Calculated properties

[PET-OMat-S (machine-learned potential)] vanadium monotelluride (VTe) (Cmcm) (remark: doubtful: it relaxed to a cell whose proportions differ from the given one's by over 8%): unit-cell volume = 175.8 Å³, number of atoms in the cell = 8
[PBEsol] Zn3Pb2SeTe4 (Immm): unit cell volume (20 atoms) = 522.3 Å³